r2SCAN predicts that tetragonal GaRu3Ti2 (space group P4/mmm) has a mean interband ε2 from 800 to 2500 nm of 9.4.
r2SCAN gives PaNpO4 (space group R-3m) a volume of 13.7 Å³ per atom.
r2SCAN predicts that hexagonal In2PtHf6 (space group P-62m) has a states at the Fermi level per eV per atom of its element (Hf 5d) of 0.89, a states at the Fermi level per eV per atom of its element (Pt 5d) of 0.17, a states at the Fermi level per eV per atom of its element (In 5s) of 0.015 and a states at the Fermi level per eV per atom of its element (In 5p) of 0.19.
HSE06 gives hexagonal InLaSi (space group P63/mmc) a computed band gap of 0.00 eV.
r²SCAN+rVV10 predicts that monoclinic InNa3Sb2 (space group P21/c) has a formation energy of -0.51 eV per atom.
r2SCAN gives monoclinic NH4Ho(SO4)2·H2O (space group P21/c) (remark: 4f levels left out) an energy above hull of 0.0 meV/atom and a density of 3.46 g/cm³.
r2SCAN gives rhombohedral InRhNi2Sc4 (space group R-3m) a states at the Fermi level of 0.31 per eV per atom.
r²SCAN+rVV10 predicts that Cs3La2CeSe6 (space group C2/m) has a mean Bader charge (Cs) of 0.77 e, a mean Bader charge (La) of 1.86 e, a mean Bader charge (Ce) of 1.82 e and a mean Bader charge (Se) of -1.31 e.
HSE06 predicts that triclinic vanadyl difluoride (space group P1) has a sizes of the largest moments within atomic spheres (V) of 0.77 μB and a sizes of the largest moments within atomic spheres (O) of 0.13 μB.
r²SCAN+rVV10 with HSE06 band edges gives P-6m2 WC(10-10) on I4/mmm Sr2TiO4(001) (remark: this method failed a lab check: a barrier's change between two metals on one substrate) an electron barrier of 2.41 eV and a hole barrier of 1.13 eV.
r²SCAN+U predicts that Cs4LiPu3O12 (space group I4/m) has an other spins edge below the valence band top of 0.25 eV and an other spins edge above the conduction band bottom of 0.43 eV.
PBEsol predicts that hexagonal Be3CoCr3B2 (space group P-62m) has a largest atomic moment of 0.47 μB, a magnetisation of 0.27 T, a size of the spin polarisation at Fermi level of 32 % and a lead of parallel spins over the best other order of 8 meV per magnetic atom.
HSE06 gives the B_C–F_C center in 4H-silicon carbide (space group P63mc) a transition level above valence band (+2/0) of 1.46 eV and a transition level below conduction band (+2/0) of 1.68 eV.
HSE12+SOC gives orthorhombic SnSrS3 (space group Cmcm) a volume of 22.8 Å³ per atom.
r²SCAN+rVV10 gives cubic La3Sb (space group Pm-3m) an interband ε2 (0.5 eV) of 83, an interband ε2 (0.75 eV) of 63, an interband ε2 (1 eV) of 51, an interband ε2 (1.25 eV) of 31, an interband ε2 (1.5 eV) of 18 and an interband ε2 (2 eV) of 14.
PET-MAD, by classical dynamics predicts that Zr2Ga3 (space group Fdd2) (element: Ga, temperature: 1200, vacancies: 2) has a log10 of Ga's tracer diffusion coefficient (or its upper limit) at 1200 K with 2% of its sites empty, in dynamics under a universal potential of -7.34 cm²/s and an activation energy of Ga's diffusion with 2% of its sites empty, in dynamics under a universal potential of 0.55 eV.
vdW-DF3-opt1 gives hexagonal NaCsSe (space group P-6m2) an elastic constant C13 of 7.44 GPa, an elastic constant C33 of 27.61 GPa, an elastic constant C44 of 7.96 GPa, a Poisson's ratio (Hill average) of 0.279, a longitudinal speed of sound in a polycrystal of 2.927 km/s and a transverse speed of sound in a polycrystal of 1.619 km/s.
vdW-DF-cx predicts that triclinic Ba6Al4B14O33 (space group P-1) has a formation energy of -2.83 eV per atom.
r²SCAN shifted to the HSE06 gap gives Ba2NdBiO6 (space group C2/m) a refractive index at 589 nm (along b) of 2.08, a refractive index at 589 nm (nearly perpendicular to the bc plane) of 2.09 and a refractive index at 589 nm (at 7° from c) of 2.11.
r²SCAN with spin–orbit coupling predicts that tetragonal SnNaCs2OF5 (space group I4mm) has a valence spin splitting of 0.00 meV and a conduction spin splitting of 0.00 meV.
PBEsol predicts that tetragonal NiRh2YB (space group P4/mmm) (-2% uniaxial strain along [100]) has a density of states within about 0.2 eV of the Fermi level of 0.069 states/eV per atom, an energy relative to the unstrained cell of 5.485 meV/atom and a uniaxial stress, positive in tension of -6.495 GPa.
r2SCAN predicts that Y2ZrAu6 (space group C2/m) has a reflectance (450 nm) of 41 %, a reflectance (550 nm) of 49 %, a reflectance (633 nm) of 52 % and a reflectance (650 nm) of 52 %.
r²SCAN+rVV10 predicts that tetragonal Sr4SbPO (space group I4mm) has an energy above hull of 2 meV/atom, a cohesive energy of 4.25 eV/atom, a density of 4.33 g/cm³ and a formation energy with spin-orbit coupling of -1.825 eV/atom.
r2SCAN predicts that CaLa2CoSn (space group P4/mmm) has a colour CIELAB (L*) of 73, a colour CIELAB (a*) of 3, a colour CIELAB (b*) of -3 and a colour CIELAB (C*) of 4.
G0W0 with spin-orbit coupling predicts that tetragonal cadmium diarsenide (space group I4122) has a computed band gap of 0.94 eV. When CdAs2 (I4122) is measured, the band gap is 1.0 eV (298 K).
r²SCAN+rVV10 with HSE06 band edges predicts that Ag(001) on Ga2O3(100) (β-gallia structure) has an electron barrier of 0.524 eV.
r2SCAN gives cubic Zn3TlRb4F12 (space group Im-3m) a distance to the next valence band of its spin of 1.69 eV.
HSE06 predicts that a random alloy of PtSe0.486S1.514 (space group P-3m1) has a gaps to the conduction edge at other points (near k = (0.28, 0.33, 0.05)) of 1.12 eV and a gaps to the conduction edge at other points (near k = (0.11, 0.17, 0.45)) of 1.19 eV.
r2SCAN gives rhombohedral Re2W3Ba8O24 (space group R-3m) (remark: has imaginary modes; without LO-TO splitting) a highest zone-center phonon of 932 cm⁻¹.
r2SCAN gives hexagonal Al3NiHf3Si2 (space group P-62m) an electrons per atom (filled shells, Si 3p) of 3.0 and a band centre from the Fermi level (filled shells, Si 3p) of -3.84 eV.
r2SCAN gives monoclinic Cu2F5 (space group C2/c) a shear modulus of 37.6 GPa, a Young's modulus of 95.7 GPa, a Poisson ratio of 0.27, a density of 4.76 g/cm³, a hydrostatic bulk modulus of 67.5 GPa and a universal anisotropy index of 1.4.
r2SCAN gives monoclinic Cr5RbS8 (space group C2/m) (at 300 K) a cubic forces at classical thermal displacements percent of harmonic of 16, a four phonon percent of heat carrying phonons scattering of 11 and a tunnelling percent of conductivity of 3.